Computed values

cubic Al1 Rh2 Ti1 (Fm-3m, #225) by r2SCAN (remark: elastically unstable) -> ρ 8.31 g/cc
tetragonal Bi1 Hf2 Zr1 (P4/mmm, #123) by r2SCAN -> ε_2^inter(3 eV) 15, ε_2^inter(5 eV) 15
Hf3Pt3Sb4 (I-43d) by r2SCAN -> incompressibility 142 GPa
fluorite-type barium difluoride by AFQMC on cohesion (with the RPA's size correction) -> cohesive energy from auxiliary-field quantum Monte Carlo 5.359 eV/atom, correlation fraction of the cohesive energy (E_coh^corr/E_coh) 25 % [measured: cohesive energy = 1533 kJ/mol, or 5.296 eV per atom (atomization energy of the solid)]
Fm-3m Co2MnGe(100) on Pnma SrZrO3(010) by r²SCAN+rVV10 -> d_min (film–substrate) 1.92 Å, interfacial dipole 1.07 eV
NaHf2N3 (Cmcm) by r2SCAN -> E_form -1.56 eV/atom
LaCO (C2/m) by r²SCAN+rVV10 -> ρ 5.41 g/cc, decomposition energy (negative if stable) 49 meV/atom, atomisation energy per atom 7.08 eV/atom
SrCa6Ag2 (C2/m) by r2SCAN -> average Bader charge of Sr 0.87 e, average Bader charge of Ca 0.83 e
tetragonal Bi2 Br1 Er1 O4 (P4/mmm, #123) by r2SCAN -> conduction-band Fröhlich electron–phonon coupling constant 1.39, stabilisation energy of the electron polaron 61 meV, electron polaron mass 0.34 mₑ, α_h 2.74, hole polaron binding energy 127 meV, mean LO phonon frequency ω_LO 44 meV
GdNbO4(010) on InGaN2(010) [wurtzite (10-10)] by r²SCAN+rVV10 -> work of separation 1.74 J/m², d_min (film–substrate) 2.14 Å, interfacial dipole -0.00366 eV
cubic Al1 Au1 Li1 Sc1 (F-43m, #216) by MS2 -> E_form -0.67 eV/atom
monoclinic Au2 Bi2 K1 Rb3 (Pm, #6) by r²SCAN+rVV10 -> ⟨V_Bader⟩(Rb) 31.2 Å³, ⟨V_Bader⟩(K) 25.0 Å³, ⟨V_Bader⟩(Au) 37.6 Å³, ⟨V_Bader⟩(Bi) 51.9 Å³